Q: What does r2SCAN give for LuAP (LuAlO₃) [No. 194]?
A: The unit cell volume is 112.9 Å³, the number of atoms in the cell is 10 and the volume per atom is 11.29 Å³.

Task: estimate the MACE-MPA-0 (machine-learned potential) result for NiCdC₆N₆ [No. 225].
Answer: unit cell volume 1221 Å³ and number of atoms in the cell 56

Task: estimate the MACE-MPA-0 (machine-learned potential) result for AgCd [Pm-3m].
Answer: unit cell volume (2 atoms) 38.77 Å³

Q: What does PET-OMat-S+D3(BJ) (machine-learned potential) give for C₂₀H₁₀N₄S₂ [No. 2]?
A: The unit-cell volume is 391.6 Å³, the number of formula units Z is 1 and the volume per atom is 10.88 Å³.

Task: estimate the r2SCAN result for Cu4Ti3O8 [R-3m].
Answer: conventional cell volume (hexagonal axes) 528.3 Å³ and number of formula units Z 3

Q: What does r2SCAN+rVV10 give for Mg2Zn2SiN4 [P-1]?
A: The unit cell volume (Z = 4) is 399.2 Å³.

Q: What does LDA give for beta-sodium disulfide [No. 194]?
A: The cell volume V is 162.7 Å³, the number of atoms in the cell is 8 and the volume per atom is 20.34 Å³.

Task: estimate the r2SCAN result for NaLa [No. 164].
Answer: volume of the unit cell (6 atoms) 223.8 Å³ and volume per atom 37.30 Å³

Task: estimate the r2SCAN+rVV10 result for HfTa₂H₄ [No. 88].
Answer: volume of the conventional unit cell (28 atoms) 266.3 Å³

Q: What does r2SCAN give for CaNiF₆ [No. 148]?
A: The unit cell volume (hexagonal axes) is 306.7 Å³ and the number of atoms in the cell is 24.

Q: What does PBEsol give for Mg₂Ni₃In [No. 166]?
A: The unit cell volume (hexagonal axes, Z = 3) is 267.8 Å³.

Q: What does PBEsol give for TaSbSe₅ [No. 63]?
A: The unit cell volume (Z = 4) is 1276 Å³.